crystal, space group, method, result
HfNi2Pt intermetallic, P4/mmm, DFT-r2SCAN, field gradient's asymmetry (Hf) 0.00; field gradient Vzz (Ni) 2.74 ×10²¹ V/m²; field gradient's asymmetry (Ni) 0.98
SrNi4Bi12, Im-3, r2SCAN+rVV10, field gradient's asymmetry (Bi) 0.56; quadrupole coupling size (Bi) 213 MHz; highest NQR line (Bi) 34.6 MHz
magnesium scandium sulfide (MgSc2S4), Fd-3m, DFT-r2SCAN, field gradient's asymmetry (S) 0.00; quadrupole coupling size (S) 2.82 MHz; highest NQR line (S) 1.41 MHz
HfPt6Sn, P4/mmm, DFT-r2SCAN, field gradient's asymmetry (Hf) 0.00; field gradient Vzz (Sn) 2.38 ×10²¹ V/m²; field gradient's asymmetry (Sn) 0.00
Pt5SiSb, P4/mmm, DFT-r2SCAN, field gradient's asymmetry (Si) 0.00; field gradient Vzz (Sb) 8.31 ×10²¹ V/m²; field gradient's asymmetry (Sb) 0.00; quadrupole coupling size (Sb) 109 MHz; highest NQR line (Sb) 32.7 MHz
LiLa2Ge4Si2, Cmmm, DFT-r2SCAN, field gradient's asymmetry (Si) 0.75
LaPtCu2Ga2, Cmmm, DFT-r2SCAN, field gradient's asymmetry (La) 0.94; quadrupole coupling size (La) 13.7 MHz; highest NQR line (La) 2.65 MHz; field gradient Vzz (Cu) -1.37 ×10²¹ V/m²
La5RhAu2N (lanthanum rhodium gold nitride), Cmc2_1, DFT-r2SCAN, field gradient's asymmetry (Rh) 1; field gradient Vzz (N) 1.26 ×10²¹ V/m²; field gradient's asymmetry (N) 0.48; quadrupole coupling size (N) 0.621 MHz; highest NQR line (N) 0.539 MHz
Ti5PdPt4, P4/mmm, DFT-r2SCAN, field gradient's asymmetry (Pd) 0.00
LaRhIr2B2 (lanthanum rhodium iridium boride), Cmmm, DFT-r2SCAN, field gradient's asymmetry (B) 0.57
ordered Ba0.25Sr0.25Ca0.5, Cm, DFT-r2SCAN, field gradient's asymmetry (Ba) 0.86; field gradient's asymmetry (Sr) 0.70
PbMgHgF6 (lead magnesium mercury fluoride), P-31c, DFT-r2SCAN, field gradient's asymmetry (Pb) 0.00; field gradient Vzz (Mg) 0.26 ×10²¹ V/m²; field gradient's asymmetry (Mg) 0.00; quadrupole coupling size (Mg) 1.27 MHz; highest NQR line (Mg) 0.382 MHz